Computed values

According to DFT (r2SCAN), ordered In$_{0.6}$Ga$_{0.4}$ in P4/mbm has a unscreened plasma energy of free electrons of 7.91 eV, a least unscreened plasma energy over polarisations of 7.46 eV, a lowest plasmon of 11.87 eV, a plasmonic quality −ε1/ε2 at 633 nm of 2.2, a sunlight absorbed by an opaque piece of 11 % and a daylight through a 10 nm film of 13 %.

At the r2SCAN+rVV10 level, Y$_{3}$Sb$_{2}$As in I4/mmm shows a unscreened plasma energy of free electrons of 1.93 eV, a lowest plasmon of 15.43 eV, a sunlight absorbed by an opaque piece of 61 %, a daylight through a 10 nm film of 37 %, a width of hyperbolic range of 0.00 eV and a mean interband ε2 from 800 to 2500 nm of 8.3.

At the DFT (r2SCAN) level, Co2Pt in Immm shows a unscreened plasma energy of free electrons of 6.61 eV, a least unscreened plasma energy over polarisations of 6.20 eV, a plasmonic quality −ε1/ε2 at 633 nm of 0.36, a sunlight absorbed by an opaque piece of 29 %, a daylight through a 10 nm film of 17 % and a width of hyperbolic range of 0.00 eV.

According to DFT (r2SCAN), Mg$_{3}$Ga$_{4}$Al$_{2}$ in C2/m has a unscreened plasma energy of free electrons of 4.94 eV, a least unscreened plasma energy over polarisations of 3.76 eV, a lowest plasmon of 13.61 eV, a sunlight absorbed by an opaque piece of 35 %, a daylight through a 10 nm film of 8 % and a width of hyperbolic range of 0.00 eV.

At the DFT (r2SCAN) level, SrGa in Cmcm shows a unscreened plasma energy of free electrons of 2.96 eV, a least unscreened plasma energy over polarisations of 2.28 eV, a lowest plasmon of 10.64 eV, a sunlight absorbed by an opaque piece of 53 %, a daylight through a 10 nm film of 38 % and a width of hyperbolic range of 0.00 eV.

According to DFT (r2SCAN), ScCuAg in P4/nmm has a unscreened plasma energy of free electrons of 4.09 eV, a least unscreened plasma energy over polarisations of 3.45 eV, a lowest plasmon of 11.18 eV, a sunlight absorbed by an opaque piece of 48 %, a daylight through a 10 nm film of 25 % and a width of hyperbolic range of 0.00 eV.

At the DFT (r2SCAN) level, GdURu2 in P4/mmm shows a unscreened plasma energy of free electrons of 3.68 eV, a least unscreened plasma energy over polarisations of 2.78 eV, a lowest plasmon of 13.12 eV, a sunlight absorbed by an opaque piece of 40 %, a daylight through a 10 nm film of 19 % and a width of hyperbolic range of 0.00 eV.

According to DFT (r2SCAN), YPt$_{6}$Ge in P4/mmm has a unscreened plasma energy of free electrons of 3.70 eV, a least unscreened plasma energy over polarisations of 3.56 eV, a lowest plasmon of 13.17 eV, a sunlight absorbed by an opaque piece of 43 %, a daylight through a 10 nm film of 16 % and a width of hyperbolic range of 0.00 eV.

According to DFT (r2SCAN), La$_{4}$Ir$_{3}$ in C2/m has a unscreened plasma energy of free electrons of 3.27 eV, a least unscreened plasma energy over polarisations of 3.20 eV, a lowest plasmon of 11.26 eV, a sunlight absorbed by an opaque piece of 51 %, a daylight through a 10 nm film of 30 % and a width of hyperbolic range of 0.00 eV.

According to DFT (r2SCAN), W2Si in Fddd has a unscreened plasma energy of free electrons of 3.39 eV, a least unscreened plasma energy over polarisations of 2.79 eV, a sunlight absorbed by an opaque piece of 40 %, a daylight through a 10 nm film of 22 % and a mean interband ε2 from 800 to 2500 nm of 55.

According to DFT (r2SCAN), Sc$_{6}$InP$_{2}$S$_{3}$ in C2/m has a unscreened plasma energy of free electrons of 3.18 eV, a least unscreened plasma energy over polarisations of 2.91 eV, a lowest plasmon of 17.88 eV, a sunlight absorbed by an opaque piece of 53 %, a daylight through a 10 nm film of 43 % and a width of hyperbolic range of 0.00 eV.

At the DFT (r2SCAN) level, W$_{4}$Mo$_{5}$ in I4/mmm shows a unscreened plasma energy of free electrons of 7.50 eV, a least unscreened plasma energy over polarisations of 7.36 eV, a lowest plasmon of 10.86 eV, a sunlight absorbed by an opaque piece of 36 %, a daylight through a 10 nm film of 15 % and a width of hyperbolic range of 0.00 eV.

At the DFT (r2SCAN) level, RhCu2Zn6 in C2/m shows a unscreened plasma energy of free electrons of 6.52 eV, a least unscreened plasma energy over polarisations of 5.88 eV, a lowest plasmon of 12.85 eV, a plasmonic quality −ε1/ε2 at 633 nm of 0.35, a sunlight absorbed by an opaque piece of 29 % and a daylight through a 10 nm film of 22 %.

According to DFT (r2SCAN), Ca3RhPd2 in Cmmm has a unscreened plasma energy of free electrons of 4.21 eV, a least unscreened plasma energy over polarisations of 3.93 eV, a lowest plasmon of 9.98 eV, a plasmonic quality −ε1/ε2 at 633 nm of 1.0, a sunlight absorbed by an opaque piece of 32 % and a daylight through a 10 nm film of 43 %.

At the DFT (r2SCAN) level, Rh$_{3}$Ir$_{2}$Cu in P4/mmm shows a unscreened plasma energy of free electrons of 7.01 eV, a least unscreened plasma energy over polarisations of 6.26 eV, a plasmonic quality −ε1/ε2 at 633 nm of 0.84, a sunlight absorbed by an opaque piece of 20 %, a daylight through a 10 nm film of 11 % and a width of hyperbolic range of 0.00 eV.

At the DFT (r2SCAN) level, NiPt$_{3}$ in Pmm2 shows a unscreened plasma energy of free electrons of 5.95 eV, a least unscreened plasma energy over polarisations of 4.72 eV, a plasmonic quality −ε1/ε2 at 633 nm of 0.80, a sunlight absorbed by an opaque piece of 26 %, a daylight through a 10 nm film of 20 % and a width of hyperbolic range of 0.00 eV.

At the DFT (r2SCAN) level, TiFe2Al5 in I4/mmm shows a unscreened plasma energy of free electrons of 3.25 eV, a least unscreened plasma energy over polarisations of 2.30 eV, a lowest plasmon of 17.35 eV, a sunlight absorbed by an opaque piece of 43 %, a daylight through a 10 nm film of 19 % and a width of hyperbolic range of 0.00 eV.

According to DFT (r2SCAN), RuRh$_{5}$Ga$_{6}$ in Immm has a unscreened plasma energy of free electrons of 4.42 eV, a least unscreened plasma energy over polarisations of 4.20 eV, a lowest plasmon of 19.47 eV, a sunlight absorbed by an opaque piece of 48 %, a daylight through a 10 nm film of 25 % and a width of hyperbolic range of 0.00 eV.

According to DFT (r2SCAN), Ca$_{2}$Pd$_{7}$InP$_{3}$ in I$\bar{4}$m2 has a unscreened plasma energy of free electrons of 3.48 eV, a least unscreened plasma energy over polarisations of 2.06 eV, a lowest plasmon of 14.10 eV, a plasmonic quality −ε1/ε2 at 633 nm of 0.12, a sunlight absorbed by an opaque piece of 42 % and a daylight through a 10 nm film of 31 %.

At the DFT (r2SCAN) level, Y$_{5}$ScRh$_{6}$ in Cmmm shows a unscreened plasma energy of free electrons of 4.53 eV, a least unscreened plasma energy over polarisations of 4.37 eV, a lowest plasmon of 11.37 eV, a plasmonic quality −ε1/ε2 at 633 nm of 0.51, a sunlight absorbed by an opaque piece of 40 % and a daylight through a 10 nm film of 46 %.

According to DFT (r2SCAN), Hf3RhIrCuAl3 in P-6 has a unscreened plasma energy of free electrons of 3.42 eV, a least unscreened plasma energy over polarisations of 1.39 eV, a lowest plasmon of 17.29 eV, a plasmonic quality −ε1/ε2 at 633 nm of 0.05, a sunlight absorbed by an opaque piece of 41 % and a daylight through a 10 nm film of 20 %.

According to DFT (r2SCAN), Y$_{2}$Si in P$\bar{6}$2m has a unscreened plasma energy of free electrons of 1.99 eV, a least unscreened plasma energy over polarisations of 1.39 eV, a lowest plasmon of 14.00 eV, a sunlight absorbed by an opaque piece of 55 %, a daylight through a 10 nm film of 25 % and a width of hyperbolic range of 0.00 eV.

At the DFT (r2SCAN) level, V2MoIn in P4/mmm shows a unscreened plasma energy of free electrons of 1.95 eV, a least unscreened plasma energy over polarisations of 1.34 eV, a lowest plasmon of 15.97 eV, a sunlight absorbed by an opaque piece of 44 %, a daylight through a 10 nm film of 13 % and a width of hyperbolic range of 0.00 eV.

At the DFT (r2SCAN) level, Ca$_{2}$Pd$_{3}$CuGe$_{4}$ in P$\bar{4}$m2 shows a unscreened plasma energy of free electrons of 5.30 eV, a least unscreened plasma energy over polarisations of 3.73 eV, a lowest plasmon of 13.39 eV, a plasmonic quality −ε1/ε2 at 633 nm of 1.2, a sunlight absorbed by an opaque piece of 30 % and a daylight through a 10 nm film of 44 %.